Computed values

Formula, Symmetry, Functional, Reflectance at 450 nm [%], Reflectance at 550 nm [%], Reflectance at 633 nm [%], Reflectance at 650 nm [%]
Rh2ZnIn, P4/mmm, r2SCAN, 51, 54, 53, 53